Calculated properties

When NaSe2Yb [R-3m] is calculated with GGA-PBE, the cell volume V (hexagonal axes) is 302.6 Å³ and the number of atoms in the cell is 12.